First-principles data

| Formula | Space group | Method | Lowest optical phonon at the zone centre (negative if imaginary) [cm⁻¹] |
|---|---|---|---|
| Au1 Hf1 Mg2 | F-43m | HSE06 | 88.45 |